With DFT (r2SCAN), we obtain for Sc6IrBi2 in P-62m a net spin magnetisation including spin-orbit coupling of 3.00 μB per formula unit.
Calculations on Sb5 Si1 Y10 in No. 26 with r²SCAN+rVV10 yield a net spin magnetisation including spin-orbit coupling of 1.03 μB per formula unit.
With DFT (r2SCAN), we obtain for Pt2 Sc7 Se2 in No. 44 a net spin magnetisation including spin-orbit coupling of 0.54 μB per formula unit.
With r²SCAN+rVV10, we obtain for Ba1 Cs5 I8 in No. 82 a net spin magnetisation including spin-orbit coupling of 0.82 μB per formula unit.
Calculations on Mo3 V6 W1 in No. 11 with DFT (r2SCAN) yield a net spin magnetisation including spin-orbit coupling of 1.42 μB per formula unit.
Calculations on Pt2 S2 Sc7 in No. 44 with DFT (r2SCAN) yield a net spin magnetisation including spin-orbit coupling of 0.52 μB per formula unit.
With DFT (r2SCAN), we obtain for Pt1 Sc2 Zr1 in No. 63 a net spin magnetisation including spin-orbit coupling of 0.20 μB per formula unit.
Calculations on Co2 Te1 in No. 63 with r²SCAN+rVV10 yield a net spin magnetisation including spin-orbit coupling of 3.11 μB per formula unit.
With DFT (r2SCAN), we obtain for O6 Sr2 Ta1 Zn1 in No. 14 a net spin magnetisation including spin-orbit coupling of 0.98 μB per formula unit.
Calculations on Ti2W in P21/m with DFT (r2SCAN) yield a net spin magnetisation including spin-orbit coupling of 0.50 μB per formula unit.
With DFT (r2SCAN), we obtain for La12 Sn3 Zn1 in No. 123 a net spin magnetisation including spin-orbit coupling of 0.23 μB per formula unit.
Calculations on Li4 Ni3 O16 Sn2 Ti3 in No. 1 with r²SCAN+U yield a net spin magnetisation including spin-orbit coupling of 4.00 μB per formula unit.
Calculations on Ge3 Sn1 V12 in No. 47 with DFT (r2SCAN) yield a net spin magnetisation including spin-orbit coupling of 1.81 μB per formula unit.
Calculations on Al1 Nb6 Pt1 in No. 200 with DFT (r2SCAN) yield a net spin magnetisation including spin-orbit coupling of 0.00 μB per formula unit.
With r²SCAN+rVV10, we obtain for Ca1 La2 O1 Sn1 in No. 123 a net spin magnetisation including spin-orbit coupling of 0.50 μB per formula unit.
With r²SCAN+rVV10, we obtain for Ir1 La4 Pd1 Te2 in No. 10 a net spin magnetisation including spin-orbit coupling of 0.29 μB per formula unit.
With DFT (r2SCAN), we obtain for Ba6IrPd2Au in R3 a net spin magnetisation including spin-orbit coupling of 0.53 μB per formula unit.
With DFT (r2SCAN), we obtain for Cu1 Ir3 Y4 in No. 123 a net spin magnetisation including spin-orbit coupling of 0.55 μB per formula unit.
With DFT (r2SCAN), we obtain for Zr12In3Bi in Pmmm a net spin magnetisation including spin-orbit coupling of 2.30 μB per formula unit.
Calculations on K1 O12 Rb4 U3 in No. 229 with DFT (r2SCAN) yield a net spin magnetisation including spin-orbit coupling of 0.00 μB per formula unit.
Calculations on Cs4 Np3 O10 in No. 139 with DFT (r2SCAN) yield a net spin magnetisation including spin-orbit coupling of 4.70 μB per formula unit.
Calculations on Fe3 Hf1 P2 in No. 12 with DFT (r2SCAN) yield a net spin magnetisation including spin-orbit coupling of 0.38 μB per formula unit.
With DFT (r2SCAN), we obtain for Pd6 Sn1 Ti5 in No. 71 a net spin magnetisation including spin-orbit coupling of 4.97 μB per formula unit.
Calculations on K1 O7 Rb2 U2 in No. 63 with r²SCAN+U yield a net spin magnetisation including spin-orbit coupling of 0.94 μB per formula unit.
With DFT (r2SCAN), we obtain for Ru1 Sc6 Sn2 in No. 189 a net spin magnetisation including spin-orbit coupling of 1.01 μB per formula unit.
With DFT (r2SCAN), we obtain for Co3 Ga4 Ir1 in No. 139 a net spin magnetisation including spin-orbit coupling of 0.36 μB per formula unit.
Calculations on Au1 Sb2 Sc6 in No. 189 with DFT (r2SCAN) yield a net spin magnetisation including spin-orbit coupling of 5.36 μB per formula unit.
With r²SCAN+rVV10, we obtain for Au1 Ba8 Pd3 in No. 166 a net spin magnetisation including spin-orbit coupling of 0.60 μB per formula unit.
Calculations on Ag1 Cl4 O1 Os1 in No. 2 with r²SCAN+rVV10 yield a net spin magnetisation including spin-orbit coupling of 0.15 μB per formula unit.
With DFT (r2SCAN), we obtain for K1 O9 Pt1 S2 in No. 2 a net spin magnetisation including spin-orbit coupling of 0.26 μB per formula unit.